Computed values

Task: estimate the r2SCAN+rVV10 result for C22H38F6MnN8O4P (P-1).
Answer: field gradient Vzz (Mn) -2.27 ×10²¹ V/m², field gradient's asymmetry (Mn) 0.73, quadrupole coupling size (Mn) 18.1 MHz, highest NQR line (Mn) 5.00 MHz, field gradient Vzz (P) 0.56 ×10²¹ V/m² and field gradient's asymmetry (P) 0.58

Q: What does r2SCAN+SOC give for holes in K2AgTaS4 (Fddd)?
A: The Seebeck coefficient at 600 K (doping 1e+18 per cm³) is 707 μV/K, the Seebeck coefficient at 600 K (doping 1e+19 per cm³) is 509 μV/K, the Seebeck coefficient at 600 K (doping 1e+20 per cm³) is 314 μV/K and the Seebeck coefficient at 600 K (doping 1e+21 per cm³) is 141 μV/K.

Q: What does r2SCAN+rVV10 with HSE06 band edges give for the cubic ceria(111)/trigonal neodymium oxyselenide (0001) heterojunction (remark: 4f levels left out)?
A: The valence offset (film less substrate) is -1.49 eV and the conduction offset (film less substrate) is -0.99 eV.

Q: What does r2SCAN+rVV10 give for C21H44LiN3Si2 (No. 1)?
A: The mean electron effective mass is 1.10 m_e.

Q: What does r2SCAN+rVV10 give for La4Bi2N (I4/mmm)?
A: The magnetisation is 0.11 T and the spin polarisation at Fermi level is -17 %.

Task: estimate the r2SCAN+rVV10 result for CaGa2Se4 (I422).
Answer: hole mass (in the ab plane) 0.58 m_e and hole mass (along c) 1.2 m_e

Q: What does r2SCAN+rVV10 give for ordered Rb0.5Na0.5MgAs (No. 99)?
A: The volume is 26.4 Å³/atom.

Q: What does r2SCAN+rVV10 give for C13H9IN2O2 (P-1)?
A: The energy above hull is 405 meV/atom, the cohesive energy is 5.09 eV/atom, the density is 1.96 g/cm³ and the formation energy with spin-orbit coupling is 0.026 eV/atom.